* InAlPAs (R3m): PET-OMat-S (machine-learned potential) volume of the conventional unit cell (hexagonal axes) 298.9 Å³, number of formula units Z 3
* MnPtNi2 (I-4m2): r²SCAN conventional cell volume (Z = 2) 101.4 Å³
* La3NbSb5 (P63/mcm): PET-OMat-S (machine-learned potential) unit cell volume (18 atoms) 502.5 Å³
* beta-Ga2O3 (C2/m): SevenNet-l3i5 (machine-learned potential) unit cell volume 219.2 Å³, number of atoms in the cell 20